Simulation summary

At the DFT (PBEsol) level, W<sub>3</sub>MoO<sub>12</sub> (I4mm, no. 107) (-2.4% uniaxial strain along [100]) shows a reflectance at 589 nm of 21.05 %, a real part of the complex refractive index at 589 nm of 2.581, a real part of the complex refractive index at 193 nm of 1.497 and a k (193 nm) of 0.822.
According to r²SCAN-L, Au<sub>6</sub>InSn (Cmmm, no. 65) (+0.75% shear strain between [100] and [010]) has a reflectance at 589 nm of 72.63 %, a real part of the complex refractive index at 589 nm of 1.736, a k (589 nm) of 4.229, a real part of the complex refractive index at 193 nm of 1.173 and a k (193 nm) of 1.725.